Computed values

Compound; Space group; Method; Remark; Result
cubic Sr3Ni4Zn4; I-43m; r2SCAN meta-GGA; -; net magnetisation 0.00 μB per formula unit
trigonal ZnTiN2 (zinc titanium nitride); P3m1; DFT (PBEsol); -; magnetic moment per formula unit 0.00 μB
hexagonal La5Si3O13; P6_3/m; r²SCAN0; -; total magnetic moment 0.00 μB per formula unit
rhombohedral K2BiCuCl6; R3; r²SCAN+rVV10; -; magnetic moment 0.00 μB per formula unit
Mo6Os7Ir2N3; P-62m; r2SCAN meta-GGA; -; total magnetic moment 0.00 μB per formula unit
triclinic Cu2ZnSiTe2S2; P1; r²SCAN+rVV10; -; net moment 0.00 μB/formula unit
tetragonal Hf3TiCr2Ir2; I4mm; r2SCAN meta-GGA; "doubtful; another spin order may be lower"; total magnetic moment 1.87 μB per formula unit
cubic CrFe2Al; F-43m; optPBE-vdW; doubtful; total magnetic moment 2.45 μB per formula unit